Computed values

compound; space group; method; result
C₆H₁₀N₄O; P1̄; r2SCAN+rVV10; "m_h* (16° from a) 3.1 m0; hole mass 20° off the (010) normal 11 m0"
Li₂GeAs₂; P2₁/c; DFT (r2SCAN); "hole mass 9° off the c-axis 0.39 m0; effective mass of holes at 9° to the bc-plane normal 0.97 m0; b-axis hole effective mass 1.0 m0"
Hf₂ON₂; P1; DFT (r2SCAN); "hole mass 9° off the (010) normal 0.91 m0; hole effective mass m_h* at 9° to the [101̄] axis 1.2 m0; hole effective mass m_h* at 13° to the [101] axis 5.9 m0"
TmNa₂SbTe₄; P2/m; r2SCAN+rVV10; "m_h* (9° from a) 0.17 m0; m_h at 9° to the (001) plane normal 0.80 m0; b-axis hole effective mass 0.84 m0"
Ba₂NF; P3̄m1; DFT (r2SCAN); "effective mass of holes in the a–b plane 3.1 m0; c-axis hole effective mass 4.0 m0"
NaCmTiO4; P4/nmm; DFT (r2SCAN); effective mass of holes in the a–b plane 1.5 m0
Zr₂ThF₁₂; C2/m; DFT (r2SCAN); "m_h at 13° to the (001) plane normal 7.5 m0; m_h* (13° from a) 48 m0"
Mg3Zr2TiN6; C2/m; DFT (r2SCAN); "hole effective mass m_h* at 25° to the [101] axis 0.49 m0; b-axis hole effective mass 0.64 m0; hole effective mass m_h* at 17° to the [101̄] axis 1.4 m0"
Cd₃O₆S; P1̄; DFT (r2SCAN); "m_h* (10° from a) 1.6 m0; hole effective mass m_h* at 13° from [010] 3.5 m0; m_h at 11° to the (001) plane normal 8.9 m0"
C8H8Br4; P21/c; r2SCAN+rVV10; "hole effective mass m_h* at 14° to the [101] axis 0.91 m0; b-axis hole effective mass 2.2 m0; effective hole mass m_h parallel to [101̄] 3.9 m0"
MnC₂O₆; R3̄; r2SCAN+U+rVV10; "effective mass of holes in the a–b plane 2.1 m0; c-axis hole effective mass 39 m0"
PtRb₂C₂; P3̄m1; DFT (r2SCAN); c-axis hole effective mass 0.16 m0